Computed values

formula; space group; method; remark; result
barium gold phosphide BaAu2P4; No. 70; r2SCAN + SOC; The undoped crystal's own electrons and holes change the coefficient by 10 μV/K or more up to 10¹⁸ per cm³ at 600 K and up to 10¹⁹ at 900 K, and the second set's often at heavier doping and lower temperature too. Those values hang on the gap, and on giving electrons and holes the same relaxation time. r2SCAN usually makes a gap too narrow. HSE06 gives these bands a gap of 0.74 eV; "undoped conductivity over relaxation time (300 K) 0.00043 ×10¹⁸ per Ω m s; undoped conductivity over relaxation time (600 K) 0.14 ×10¹⁸ per Ω m s; undoped conductivity over relaxation time (900 K) 1.2 ×10¹⁸ per Ω m s"
alpha-ZnP2; P43212; r2SCAN + SOC; -; undoped conductivity over relaxation time (a, 900 K) 0.00041 ×10¹⁸ per Ω m s
silver hafnium telluride Ag4HfTe4; No. 121; r2SCAN + SOC; -; undoped conductivity over relaxation time (900 K) 0.00017 ×10¹⁸ per Ω m s
yttrium silver tin sulfide Y3Ag3SnS8; No. 166; HSE06 + SOC; -; "undoped conductivity over relaxation time (600 K) 0.00032 ×10¹⁸ per Ω m s; undoped conductivity over relaxation time (900 K) 0.017 ×10¹⁸ per Ω m s"
zinc indium sulfide Zn2In2S5; No. 160; r2SCAN + SOC; The undoped crystal's own electrons and holes change the coefficient by 10 μV/K or more up to 10¹⁹ per cm³ at 600 K and up to 10¹⁹ at 900 K, and the second set's often at heavier doping and lower temperature too. Those values, of which some even have their sign reversed, hang on the gap, and on giving electrons and holes the same relaxation time. r2SCAN usually makes a gap too narrow. HSE06 gives these bands a gap of 0.85 eV; "undoped conductivity over relaxation time (a, 300 K) 0.0015 ×10¹⁸ per Ω m s; undoped conductivity over relaxation time (a, 600 K) 0.13 ×10¹⁸ per Ω m s; undoped conductivity over relaxation time (a, 900 K) 0.66 ×10¹⁸ per Ω m s; undoped conductivity over relaxation time (c, 300 K) 0.0013 ×10¹⁸ per Ω m s; undoped conductivity over relaxation time (c, 600 K) 0.10 ×10¹⁸ per Ω m s"
zirconium platinum silicide ZrPtSi; No. 62; HSE06 + SOC; -; "undoped conductivity over relaxation time (c, 300 K) 15 ×10¹⁸ per Ω m s; undoped conductivity over relaxation time (c, 600 K) 22 ×10¹⁸ per Ω m s; undoped conductivity over relaxation time (c, 900 K) 29 ×10¹⁸ per Ω m s"
indium sulfide In4S3; No. 58; r2SCAN + SOC; The undoped crystal's own electrons and holes change the coefficient by 10 μV/K or more up to 10¹⁸ per cm³ at 900 K, and the second set's often at heavier doping and lower temperature too. Those values hang on the gap, and on giving electrons and holes the same relaxation time. r2SCAN usually makes a gap too narrow. HSE06 gives these bands a gap of 1.03 eV; "undoped conductivity over relaxation time (a, 600 K) 0.0019 ×10¹⁸ per Ω m s; undoped conductivity over relaxation time (a, 900 K) 0.044 ×10¹⁸ per Ω m s; undoped conductivity over relaxation time (b, 600 K) 0.0025 ×10¹⁸ per Ω m s; undoped conductivity over relaxation time (b, 900 K) 0.056 ×10¹⁸ per Ω m s; undoped conductivity over relaxation time (c, 600 K) 0.0014 ×10¹⁸ per Ω m s; undoped conductivity over relaxation time (c, 900 K) 0.034 ×10¹⁸ per Ω m s"
silver magnesium indium selenide AgMgInSe3; No. 8; HSE06 + SOC; -; undoped conductivity over relaxation time (900 K) 0.0042 ×10¹⁸ per Ω m s